At the DFT-LDA level, orthorhombic Sn2Sc (Cmcm, no. 63) shows a wavenumber of the lowest-lying optical phonon at the Brillouin zone centre (negative if imaginary) of 61.15 cm⁻¹.